First-principles data

CuPt-ordered InGaP2 (R3m) / DFT-PBEsol / energy relative to the P-4m2 phase 11.55 meV/atom